Within r²SCAN, TiRe$_{5}$O$_{18}$ (space group P$\bar{3}$m1) is found to have a width of the clear window above the lowest plasmon of 0.84 eV, a width of the hyperbolic range of photon energy of 0.01 eV, a chroma C* of 30, a lightness L* of 42, a redness a* of -5 and a yellowness b* of -30.